Simulation summary

[r2SCAN] Cd4SSe2Te in P4/mmm: volume of the conventional unit cell = 190.3 Å³, number of formula units Z = 1
[LDA] YInSnMoS8 in I-4m2: unit cell volume = 578.2 Å³, number of atoms in the cell = 24, volume per atom = 24.09 Å³